First-principles data

YbCu4Cd intermetallic (F-43m)
functional: r2SCAN meta-GGA
principal component of the electric field gradient at the ytterbium site: 0.00 ×10²¹ V/m²
principal component of the electric field gradient at the copper site: -4.09 ×10²¹ V/m²
copper electric field gradient (EFG) asymmetry parameter: 0.00
absolute value of the nuclear quadrupole coupling constant of copper: 21.8 MHz
highest Cu NQR frequency: 10.9 MHz
principal component of the electric field gradient at the cadmium site: 0.00 ×10²¹ V/m²

elpasolite CrF6NaRb2
functional: r2SCAN+U
principal component of the electric field gradient at the rubidium site: 0.00 ×10²¹ V/m²
principal component of the electric field gradient at the sodium site: 0.00 ×10²¹ V/m²
principal component of the electric field gradient at the chromium site: 0.00 ×10²¹ V/m²
principal component of the electric field gradient at the fluorine site: 7.93 ×10²¹ V/m²
fluorine electric field gradient (EFG) asymmetry parameter: 0.00

CEu2I3LiN2 (Fd-3m)
functional: r2SCAN meta-GGA
principal component of the electric field gradient at the lithium site: 0.006 ×10²¹ V/m²
lithium electric field gradient (EFG) asymmetry parameter: 0.00
absolute value of the nuclear quadrupole coupling constant of lithium: 0.0056 MHz
highest Li NQR frequency: 0.0028 MHz
principal component of the electric field gradient at the europium site: -6.38 ×10²¹ V/m²
europium electric field gradient (EFG) asymmetry parameter: 0.00

YNiZnGe2 (I-4m2)
functional: r2SCAN meta-GGA
principal component of the electric field gradient at the zinc site: -0.90 ×10²¹ V/m²
zinc electric field gradient (EFG) asymmetry parameter: 0.00
absolute value of the nuclear quadrupole coupling constant of zinc: 2.65 MHz
highest Zn NQR frequency: 0.795 MHz
principal component of the electric field gradient at the germanium site: 6.49 ×10²¹ V/m²
germanium electric field gradient (EFG) asymmetry parameter: 0.51

Ag3P2S8Y (C2/c)
functional: r2SCAN meta-GGA
principal component of the electric field gradient at the yttrium site: 4.89 ×10²¹ V/m²
yttrium electric field gradient (EFG) asymmetry parameter: 0.67
principal component of the electric field gradient at the phosphorus site: 1.35 ×10²¹ V/m²
phosphorus electric field gradient (EFG) asymmetry parameter: 0.44

SrLa5Zn4 intermetallic (P4/mmm)
functional: r2SCAN meta-GGA
principal component of the electric field gradient at the strontium site: -2.12 ×10²¹ V/m²
strontium electric field gradient (EFG) asymmetry parameter: 0.00
absolute value of the nuclear quadrupole coupling constant of strontium: 15.6 MHz
highest Sr NQR frequency: 2.60 MHz

iron gallium boride Fe3GaB (C2/m)
functional: r2SCAN meta-GGA
principal component of the electric field gradient at the gallium site: 5.33 ×10²¹ V/m²
gallium electric field gradient (EFG) asymmetry parameter: 0.63
absolute value of the nuclear quadrupole coupling constant of gallium: 22.0 MHz
highest Ga NQR frequency: 11.7 MHz
principal component of the electric field gradient at the boron site: -0.13 ×10²¹ V/m²
boron electric field gradient (EFG) asymmetry parameter: 0.74

Ti3Mn intermetallic (Immm)
functional: r2SCAN meta-GGA
principal component of the electric field gradient at the manganese site: 3.83 ×10²¹ V/m²
manganese electric field gradient (EFG) asymmetry parameter: 0.10
absolute value of the nuclear quadrupole coupling constant of manganese: 30.6 MHz
highest Mn NQR frequency: 9.16 MHz

yttrium nickel phosphide YNi2P2 (I4/mmm)
functional: r2SCAN meta-GGA
principal component of the electric field gradient at the yttrium site: -1.67 ×10²¹ V/m²
yttrium electric field gradient (EFG) asymmetry parameter: 0.00
principal component of the electric field gradient at the nickel site: 1.24 ×10²¹ V/m²
nickel electric field gradient (EFG) asymmetry parameter: 0.00
absolute value of the nuclear quadrupole coupling constant of nickel: 4.84 MHz
highest Ni NQR frequency: 2.42 MHz

Na2NpCl5 (Cmcm)
functional: r2SCAN+U
principal component of the electric field gradient at the sodium site: 0.179 ×10²¹ V/m²
sodium electric field gradient (EFG) asymmetry parameter: 0.19
absolute value of the nuclear quadrupole coupling constant of sodium: 0.449 MHz
highest Na NQR frequency: 0.226 MHz

YZnGa2 intermetallic (Cmcm)
functional: r2SCAN meta-GGA
principal component of the electric field gradient at the yttrium site: 3.50 ×10²¹ V/m²
yttrium electric field gradient (EFG) asymmetry parameter: 0.45
principal component of the electric field gradient at the zinc site: -1.36 ×10²¹ V/m²
zinc electric field gradient (EFG) asymmetry parameter: 0.63
absolute value of the nuclear quadrupole coupling constant of zinc: 4.02 MHz
highest Zn NQR frequency: 1.13 MHz

scandium rhodium antimonide ScRh2Sb (P4/mmm)
functional: r2SCAN meta-GGA
principal component of the electric field gradient at the scandium site: -3.35 ×10²¹ V/m²
scandium electric field gradient (EFG) asymmetry parameter: 0.00
absolute value of the nuclear quadrupole coupling constant of scandium: 17.8 MHz
highest Sc NQR frequency: 3.82 MHz
principal component of the electric field gradient at the rhodium site: -4.04 ×10²¹ V/m²
rhodium electric field gradient (EFG) asymmetry parameter: 0.90

Co16Nb6Si7 G phase
functional: r2SCAN meta-GGA
principal component of the electric field gradient at the niobium site: 3.63 ×10²¹ V/m²
niobium electric field gradient (EFG) asymmetry parameter: 0.00
absolute value of the nuclear quadrupole coupling constant of niobium: 28.1 MHz
highest Nb NQR frequency: 4.69 MHz

CaPd2Cu3 intermetallic (P6/mmm)
functional: r2SCAN meta-GGA
principal component of the electric field gradient at the calcium site: 4.00 ×10²¹ V/m²
calcium electric field gradient (EFG) asymmetry parameter: 0.00
absolute value of the nuclear quadrupole coupling constant of calcium: 3.95 MHz
highest Ca NQR frequency: 0.846 MHz
principal component of the electric field gradient at the palladium site: -4.54 ×10²¹ V/m²
palladium electric field gradient (EFG) asymmetry parameter: 0.00

ordered TiFeCoIn0.5Ga0.5 (P-4m2)
functional: r2SCAN meta-GGA
principal component of the electric field gradient at the iron site: -2.27 ×10²¹ V/m²
iron electric field gradient (EFG) asymmetry parameter: 0.85
principal component of the electric field gradient at the cobalt site: -0.93 ×10²¹ V/m²
cobalt electric field gradient (EFG) asymmetry parameter: 0.95
absolute value of the nuclear quadrupole coupling constant of cobalt: 9.45 MHz
highest Co NQR frequency: 1.83 MHz

Ca3ScAl8 intermetallic (P3m1)
functional: r2SCAN meta-GGA
principal component of the electric field gradient at the scandium site: 0.27 ×10²¹ V/m²
scandium electric field gradient (EFG) asymmetry parameter: 0.00
absolute value of the nuclear quadrupole coupling constant of scandium: 1.42 MHz
highest Sc NQR frequency: 0.304 MHz